Ga₃N₂P (space group I-4m2, No. 119) by HISS -> conventional cell volume 164.2 Å³, number of atoms in the cell 12
BiSe₂ (space group C2/m, No. 12) by optB86b-vdW -> conventional cell volume (24 atoms) 662.6 Å³
MgCdZn2O4 (space group P3m1) by CHGNet 0.3.0 (machine-learned potential) -> conventional cell volume 216.2 Å³, number of formula units Z 2
rhombohedral BaTiO3 (space group R3m) by MACE-MPA-0 (machine-learned potential) -> conventional cell volume (hexagonal axes, Z = 3) 202.2 Å³, volume per atom 13.48 Å³
BaZnOS (space group P3m1) by HISS+SOC -> conventional cell volume 85.11 Å³, number of atoms in the cell 4
Zr₂CrTiMn₂ (space group Cmcm, No. 63) by HISS (remark: doubtful: it relaxed to a cell whose proportions differ from the given one's by over 8%) -> conventional cell volume (24 atoms) 368.7 Å³
BeS₃ (space group P-42₁m, No. 113) by DFT-PBEsol -> conventional cell volume (8 atoms) 154.8 Å³
BiSbO₂S (space group C2/m, No. 12) by DFT (r2SCAN) -> conventional cell volume (Z = 4) 419.4 Å³, volume per atom 20.97 Å³
D03 Fe₃Ga by HSE12 (remark: doubtful) -> conventional cell volume 217.7 Å³, number of atoms in the cell 16
HfNb₃Si₂C₆ (space group P3m1, No. 156) by optB88-vdW -> conventional cell volume 159.4 Å³, number of formula units Z 1
Cs₂HgBr (space group Cmcm, No. 63) by BEEF-vdW -> conventional cell volume 896.2 Å³, number of formula units Z 4
BaYZn₂Ge₂ (space group P-3m1, No. 164) by DFT (r2SCAN) -> conventional cell volume (6 atoms) 141.7 Å³, volume per atom 23.62 Å³
CoRh₄ (space group I4/m, No. 87) by DFT-PBEsol -> conventional cell volume 129.6 Å³, number of atoms in the cell 10
Al₄As₂PSb (space group Pm, No. 6) by DFT-PBEsol -> conventional cell volume 190.1 Å³, number of formula units Z 1
AlB2-type CaB₂ by DFT-PBE -> conventional cell volume (Z = 1) 36.54 Å³, volume per atom 12.18 Å³
TiSiN₂O (space group Cc, No. 9) by DFT-PBE -> conventional cell volume 287.5 Å³, number of atoms in the cell 20
V₅Al₃ (space group I-4m2, No. 119) by PET-OMAD-S (machine-learned potential) -> conventional cell volume 219.0 Å³, number of formula units Z 2, volume per atom 13.69 Å³
KNaNpCl₆ (space group P-31c, No. 163) by r2SCAN+rVV10 -> conventional cell volume 549.0 Å³, number of formula units Z 2
pyrochlore Sm₂Ti₂O₇ by hybrid DFT (HSE06) -> conventional cell volume 1063 Å³, number of formula units Z 8, volume per atom 12.08 Å³
Cu6Al (space group R-3) by DFT (r2SCAN) -> conventional cell volume (hexagonal axes, Z = 3) 250.4 Å³, volume per atom 11.92 Å³
ThMgAl₄₈Si₁₀ (space group P4/m, No. 83) by DFT (r2SCAN) -> conventional cell volume 966.6 Å³, number of atoms in the cell 60
MgO (space group P3m1, No. 156) by BEEF-vdW -> conventional cell volume 147.5 Å³, number of atoms in the cell 12
Sc₄SnSe₂S (space group Imma, No. 74) by DFT-PBEsol -> conventional cell volume (Z = 4) 648.6 Å³
Bi₂GaSnTe₆ (space group P-1, No. 2) by r2SCAN+rVV10 -> conventional cell volume (Z = 6) 2059 Å³